Simulation summary

Boltzmann equation in PET-OMat, on a structure that the potential relaxed and DFT didn't predicts that Nd2SnTe (#141) (temperature: 300) has a mean width of the phonons, as a share of their frequency, at 300 K by the Boltzmann equation in a learned potential of 0.53 %, a share of the lattice thermal conductivity that is tunnelling between modes at 300 K by the Boltzmann equation in a learned potential of 2.17 %, a share of the heat-carrying phonons' scattering that is by four-phonon collisions at 300 K by the Boltzmann equation in a learned potential of 12.9 % and a free path beyond which half of the heat is carried at 300 K by the Boltzmann equation in a learned potential of 46.0 nm.

Boltzmann equation in PET-OMat, on a structure that the potential relaxed and DFT didn't predicts that MnV2O5 (#63) (temperature: 300) has a mean width of the phonons, as a share of their frequency, at 300 K by the Boltzmann equation in a learned potential of 3.77 %, a share of the lattice thermal conductivity that is tunnelling between modes at 300 K by the Boltzmann equation in a learned potential of 11.78 %, a share of the heat-carrying phonons' scattering that is by four-phonon collisions at 300 K by the Boltzmann equation in a learned potential of 20.0 % and a free path beyond which half of the heat is carried at 300 K by the Boltzmann equation in a learned potential of 8.2 nm.